Simulation summary

We ran HSE06 on cubic TiRu2Ge (Fm-3m, #225) and found that its clamped-ion dielectric permittivity ε(∞) is 22.5, its n is 4.74, its birefringence Δn is 0.000, its normal-incidence reflectivity from ε_∞ is 0.425 and its electronic polarizability volume is 11.5 Å³ per formula unit.
We ran HSE06 on Zn(H2PO2)2 (Pmma) and found that its clamped-ion dielectric permittivity ε(∞) is 2.60, its n is 1.61, its birefringence Δn is 0.009, its normal-incidence reflectivity from ε_∞ is 0.055 and its electronic polarizability volume is 10.2 Å³ per formula unit.